Computed values

When cubic ZnS(110) covered by cubic Mg2Ge(110) is calculated with r²SCAN+rVV10, the work of separation is 0.710 J/m², the shortest distance across the interface is 2.40 Å and the potential step due to the interface dipole is -0.463 eV.
We ran r²SCAN+rVV10 on defect chalcopyrite ZnAl2Te4(100) covered by tetragonal NbAs(101) (remark: this method failed a lab check: work of separation) and found that its work of separation is 1.25 J/m².
When trigonal ZrSe2(0001) covered by hexagonal TaSi2(10-10) is calculated with r²SCAN+rVV10 (remark: this method failed a lab check: work of separation), the work of separation is 1.20 J/m².
When R-3c AlF3(0001) on P-3m1 ZrS2(0001) is calculated with r²SCAN+rVV10, the work of separation is 0.15 J/m², the shortest distance across the interface is 2.97 Å and the potential step due to the interface dipole is 0.06 eV.